Simulation summary

Ca4Cl3FAt4 in I-42m | DD-RSH-CAM | calculated lowest direct bandgap: 4.792 eV